Simulation summary

famatinite Cu3SbS4 (I-42m), neutral v_Cu center, Wyckoff 2a, (x, y, z) = (0, 0, 0), Cu-rich chemical potentials; r²SCAN; energy of formation with atoms fixed at their unrelaxed positions 0.79 eV; ΔM_tot 0.0 μ_B
ordered Mg0.25Cd0.75O (P-43m), ε_[110] = -0.75%, uniaxial; r²SCAN (remark: without LO-TO splitting); maximum zone-center phonon frequency (no LO-TO splitting) 506 cm⁻¹
Ba4AgIn3 (P4/mmm); r²SCAN; n(Ba 5p) per atom summed over filled states 6.0; occupied Ba 5p band center relative to the Fermi level -14.16 eV; n(Ag 4d) per atom summed over filled states 9.9; occupied Ag 4d band center relative to the Fermi level -4.68 eV; n(In 5s) per atom summed over filled states 1.7; occupied In 5s band center relative to the Fermi level -5.02 eV
VCo2Ni (R-3m); PBEsol+DMFT at 600 K with a fixed double counting, paramagnetic; DMFT bandgap Eg in the PM phase 0.0 eV; m*/m_DFT from DMFT 1.52; DMFT Sommerfeld coefficient Cel/T per formula unit 15.2 mJ/(mol K²); largest equal-time local moment along one axis in DMFT 1.88 μ_B; largest long-lived local moment along one axis in paramagnetic DMFT 0.25 μ_B